DFT results

r2SCAN+rVV10 predicts that ScAlN2(100) [wurtzite (11-20)] on a GeF2(101) substrate has a work of separation of 1.44 J/m², a shortest distance across of 1.83 Å and an interface dipole of -1.29 eV.

r2SCAN+rVV10 gives AlGaN2(100) [wurtzite (11-20)] on a Ta3N5(110) substrate a work of separation of 1.98 J/m², a shortest distance across of 1.86 Å and an interface dipole of 0.267 eV.

r2SCAN+rVV10 predicts that K3P(0001) on a cubic ZnS(110) substrate has a work of separation of 0.274 J/m², a shortest distance across of 3.06 Å and an interface dipole of -1.36 eV.

r2SCAN+rVV10 predicts that AlF3(01-12) on a CdTe(110) substrate has a work of separation of 0.313 J/m², a shortest distance across of 2.35 Å and an interface dipole of 0.837 eV.

r2SCAN+rVV10 gives NiAl(110) bonded to MoSi2(101) a work of separation of 3.56 J/m², a work of adhesion (at most twice the metal's surface energy) of 3.56 J/m², a contact angle of 38 degrees and a spacing of 1.76 Å.

r2SCAN+rVV10 predicts that HfS2(0001) on a Cs2SnCl6(111) substrate has a work of separation of 0.253 J/m², a shortest distance across of 3.75 Å and an interface dipole of 0.180 eV.

r2SCAN+rVV10 gives YCo5(10-10) on a CaPdF6(01-12) substrate (remark: this method failed a lab check: work of separation) a work of separation of 6.63 J/m².

r2SCAN+rVV10 predicts that I41/amd NbBO4(100) on Fm-3m HfO2(111) has a work of separation of 1.35 J/m², a shortest distance across of 1.90 Å and an interface dipole of 1.05 eV.

r2SCAN+rVV10 gives Ti(0001) bonded to MgB-ended MgB2(10−14) (remark: this method failed its lab check) a work of separation of 3.77 J/m², a work of adhesion (at most twice the metal's surface energy) of 3.77 J/m² and a contact angle of 55 degrees.

r2SCAN+rVV10 predicts that P4/mmm PdHg(101) on Fddd Ag2SO4(001) (remark: this method failed a lab check: work of separation) has a work of separation of 1.06 J/m².

r2SCAN+rVV10 gives Zr3Te(110) on a NaInSe2(10-14) substrate (remark: this method failed a lab check: work of separation) a work of separation of 2.58 J/m².

r2SCAN+rVV10 gives YPt3(111) on a Zr2InN(0001) substrate a work of separation of 4.57 J/m², a shortest distance across of 2.63 Å and a contact potential of -0.23 eV.